| compound | space group | functional | result |
|---|---|---|---|
| orthorhombic Cu2TaZr | Pmma, No. 51 | PBE | unit cell volume 130.9 Å³; number of atoms in the cell 8 |
| tetragonal InPt12Mg3 | P4/mmm, No. 123 | r²SCAN | unit cell volume (Z = 1) 246.6 Å³; volume per atom 15.41 Å³ |
| trigonal CrLaTeO6 | P-31c, No. 163 | PBEsol | unit cell volume 238.5 Å³; number of formula units Z 2; volume per atom 13.25 Å³ |
| monoclinic Sc3Te2Se2 | C2/m, No. 12 | mBEEF | unit cell volume (Z = 2) 363.2 Å³; volume per atom 25.94 Å³ |